First-principles data

YPt$_2$Zn$_2$ (No. 139)
functional: r2SCAN
mean Bader charge (Y): 1.87 e
mean Bader charge (Pt): -1.35 e
mean Bader charge (Zn): 0.42 e

Cu3Ni4ZrO12 (Im-3)
functional: r2SCAN+U
mean Bader charge (Cu): 1.25 e
mean Bader charge (Ni): 1.48 e
mean Bader charge (Zr): 2.65 e
mean Bader charge (O): -1.03 e

Y8SiP3Se4 (R-3m)
functional: r2SCAN
mean Bader charge (Y): 1.78 e
mean Bader charge (Si): -2.16 e
mean Bader charge (P): -2.03 e
mean Bader charge (Se): -1.51 e

SiP$_2$O$_7$ (No. 176)
functional: r2SCAN
mean Bader charge (Si): 3.39 e
mean Bader charge (P): 3.95 e
mean Bader charge (O): -1.61 e

Rb$_4$GeSiTe$_6$ (No. 1)
functional: r2SCAN+rVV10
mean Bader charge (Rb): 0.80 e
mean Bader charge (Ge): 0.47 e
mean Bader charge (Si): 0.94 e
mean Bader charge (Te): -0.77 e

CaRhGa (P4/nmm)
functional: r2SCAN
mean Bader charge (Ca): 1.36 e
mean Bader charge (Rh): -0.93 e
mean Bader charge (Ga): -0.43 e

Mn$_2$Fe (No. 63)
functional: r2SCAN
mean Bader charge (Mn): 0.11 e
mean Bader charge (Fe): -0.22 e

monoclinic Ce2 Pb1 Rb2 S6 (C2/m, #12)
functional: r2SCAN+rVV10
mean Bader charge (Rb): 0.82 e
mean Bader charge (Pb): 1.06 e
mean Bader charge (Ce): 1.96 e
mean Bader charge (S): -1.11 e

ZrPt5 (Cmmm)
functional: r2SCAN
mean Bader charge (Zr): 1.97 e
mean Bader charge (Pt): -0.39 e

RbCuSb$_2$Cl$_8$ (No. 2)
functional: r2SCAN+rVV10
mean Bader charge (Rb): 0.88 e
mean Bader charge (Cu): 0.62 e
mean Bader charge (Sb): 1.69 e
mean Bader charge (Cl): -0.61 e

LaPd$_2$Cu$_3$ (No. 65)
functional: r2SCAN
mean Bader charge (La): 1.60 e
mean Bader charge (Pd): -0.63 e
mean Bader charge (Cu): -0.11 e

ScRu$_2$Si (No. 225)
functional: r2SCAN
mean Bader charge (Sc): 1.48 e
mean Bader charge (Ru): -0.82 e
mean Bader charge (Si): 0.17 e

Mg$_2$MnNbO$_6$ (No. 1)
functional: r2SCAN+U
mean Bader charge (Mg): 1.76 e
mean Bader charge (Mn): 1.85 e
mean Bader charge (Nb): 2.85 e
mean Bader charge (O): -1.37 e

Ba$_3$(PSe$_4$)(PO$_4$) (No. 2)
functional: r2SCAN
mean Bader charge (Ba): 1.59 e
mean Bader charge (P): 2.20 e
mean Bader charge (O): -1.59 e
mean Bader charge (Se): -0.70 e

HoMn$_2$Si$_2$ (No. 139)
functional: r2SCAN
mean Bader charge (Ho): 1.59 e
mean Bader charge (Mn): 0.13 e
mean Bader charge (Si): -0.93 e

CuAg$_5$ (No. 8)
functional: r2SCAN
mean Bader charge (Cu): 0.11 e
mean Bader charge (Ag): -0.02 e

KNaPrTaO$_5$ (No. 129)
functional: r2SCAN
mean Bader charge (K): 0.86 e
mean Bader charge (Na): 0.87 e
mean Bader charge (Pr): 2.25 e
mean Bader charge (Ta): 2.83 e
mean Bader charge (O): -1.36 e

MgCoSi$_2$O$_6$ (No. 15)
functional: r2SCAN+U
mean Bader charge (Mg): 1.78 e
mean Bader charge (Co): 1.44 e
mean Bader charge (Si): 3.31 e
mean Bader charge (O): -1.64 e

La$_6$YIn$_2$ (No. 12)
functional: r2SCAN
mean Bader charge (La): 0.41 e
mean Bader charge (Y): 0.92 e
mean Bader charge (In): -1.69 e

Tb(HCO$_2$)$_3$ (No. 160)
functional: r2SCAN
mean Bader charge (Tb): 2.34 e
mean Bader charge (H): 0.14 e
mean Bader charge (C): 1.67 e
mean Bader charge (O): -1.29 e

LaGa4Al2 (Immm)
functional: r2SCAN
mean Bader charge (La): 1.34 e
mean Bader charge (Ga): -0.91 e
mean Bader charge (Al): 1.16 e

SrSc2Ga4 (Immm)
functional: r2SCAN
mean Bader charge (Sr): 1.32 e
mean Bader charge (Sc): 1.51 e
mean Bader charge (Ga): -1.09 e

Sr$_2$Mg$_5$Ag$_4$ (No. 71)
functional: r2SCAN
mean Bader charge (Sr): 1.29 e
mean Bader charge (Mg): 0.94 e
mean Bader charge (Ag): -1.82 e

LaAu$_2$Sn$_2$ (No. 11)
functional: r2SCAN
mean Bader charge (La): 1.62 e
mean Bader charge (Au): -1.06 e
mean Bader charge (Sn): 0.24 e